Crystal & Space group & Theory & Result \\
\hline
As1 Hf2 Ni1 P1 & P6$_3$/mmc & DFT (r2SCAN) & cell volume 163.1 Å³; number of formula units Z 2 \\
Ge1 Mo1 Si5 W2 & Cm & SevenNet-0 (machine-learned potential) & cell volume (Z = 2) 251.3 Å³; volume per atom 13.96 Å³ \\
Rh4 Si2 Zn1 & I4/mmm & DFT (r2SCAN) & cell volume 181.7 Å³; number of atoms in the cell 14 \\
C3 Na1 Nb4 S2 & P$\bar{3}$m1 & DFT (r2SCAN) & cell volume (10 atoms) 135.3 Å³ \\
S1 Te1 W1 & P2/m & DFT (LDA) & cell volume (Z = 2) 120.5 Å³ \\
Al3 Ir8 Li3 Sn5 Ta8 & Cm & DFT (r2SCAN) & cell volume 940.7 Å³; number of formula units Z 2 \\
Mn2 O7 W1 & Immm & r2SCAN+U+rVV10 & cell volume (20 atoms) 219.4 Å³; volume per atom 10.97 Å³ \\
Hg1 Mg5 Se4 Te2 & P3m1 & DFT (PBEsol) & cell volume 346.0 Å³; number of atoms in the cell 12 \\
Cr2 Mo1 N4 & Fd$\bar{3}$m & DFT (r2SCAN) & cell volume (Z = 8) 582.4 Å³; volume per atom 10.40 Å³ \\
Eu1 Hg1 & Pm$\bar{3}$m & DFT (PBEsol) & cell volume 54.72 Å³; number of atoms in the cell 2 \\
Au10 Pd3 W2 Zn1 & Amm2 & DFT (PBEsol) & cell volume 515.8 Å³; number of formula units Z 2 \\
Ag6 O8 Si1 W1 & R3 & PBEsol+U & cell volume (hexagonal axes) 697.9 Å³; number of formula units Z 3; volume per atom 14.54 Å³ \\